## Ca4BiTe2Br (I4/mmm), at 1 GPa
LDA results
softest optical mode frequency at q = 0 (negative if unstable): 53.01 cm^-1